Simulation summary

Mg3RhAg2 (space group P4/mmm) by HSE06 → conventional cell volume 103.0 Å³, number of atoms in the cell 6, volume per atom 17.16 Å³
Fe4AuGeC2 (space group P-6m2, hexagonal) by HISS (remark: doubtful) → conventional cell volume 96.82 Å³, number of formula units Z 1
K2(H3PO4)(SeO4) (space group Pc, monoclinic) by HSE06 → conventional cell volume (30 atoms) 418.2 Å³
ordered Sn0.75Ge0.25 (space group C2/m, monoclinic) by PBEsol → conventional cell volume (16 atoms) 506.8 Å³
BaThSbS (space group P4/nmm, tetragonal) by r²SCAN+rVV10 → conventional cell volume 255.4 Å³, number of atoms in the cell 8
Y4Ni2SiGe3 (space group Cm, monoclinic) by PBEsol → conventional cell volume 380.1 Å³, number of atoms in the cell 20
KCO2N6 (space group P-1, triclinic) by r²SCAN → conventional cell volume 260.0 Å³, number of atoms in the cell 20
Fe2CoPd3 (space group P2/m, monoclinic) by LDA → conventional cell volume 75.72 Å³, number of atoms in the cell 6
C7H4NiO2S7 (space group C2/c, monoclinic) by rVV10 → conventional cell volume (Z = 4) 1250 Å³, volume per atom 14.89 Å³
Ta2P3 (space group P-6m2) by PBEsol → conventional cell volume 82.02 Å³, number of formula units Z 1, volume per atom 16.40 Å³
LuIr2 (space group Fd-3m, cubic) by r²SCAN → conventional cell volume (Z = 8) 415.7 Å³, volume per atom 17.32 Å³
MnPd5P (space group P4/mmm, tetragonal) by PBEsol → conventional cell volume 101.4 Å³, number of formula units Z 1
LiNaPb2Br4Cl2 (space group P1, triclinic) by PBEsol → conventional cell volume 292.3 Å³, number of formula units Z 1, volume per atom 29.23 Å³
NaScP2O7 (space group P2_1/c, monoclinic) by r²SCAN → conventional cell volume (Z = 4) 565.4 Å³, volume per atom 12.85 Å³
VSi3C4 (space group Cm, monoclinic) by PBEsol → conventional cell volume 170.5 Å³, number of atoms in the cell 16, volume per atom 10.66 Å³
ZrSnO4 (space group I41/a) by MACE-MPA-0 (machine-learned potential) → conventional cell volume (24 atoms) 286.5 Å³
CBi (space group P-3, trigonal) by r²SCAN+rVV10 → conventional cell volume (72 atoms) 1595 Å³
ZnSiO3 (space group Pbcm) by PBEsol → conventional cell volume 560.1 Å³, number of atoms in the cell 40, volume per atom 14.00 Å³
LiAu2I3 (space group Fmmm) by r²SCAN+rVV10 → conventional cell volume (Z = 4) 757.9 Å³
In6Ga6AsP2Sb9 (space group P1, triclinic) by r²SCAN → conventional cell volume 713.8 Å³, number of atoms in the cell 24
BaLuHO2 (space group P3_221, trigonal) by r²SCAN → conventional cell volume 236.5 Å³, number of atoms in the cell 15
MgAu2SiSe4 (space group I-42m) by HSE06 → conventional cell volume 397.3 Å³, number of formula units Z 2
C2As2F12N2Te4 (space group P2_1/c, monoclinic) by r²SCAN+D4 → conventional cell volume 815.3 Å³, number of formula units Z 2
MgZnPI (space group P3m1, trigonal) by LDA → conventional cell volume (4 atoms) 105.8 Å³, volume per atom 26.45 Å³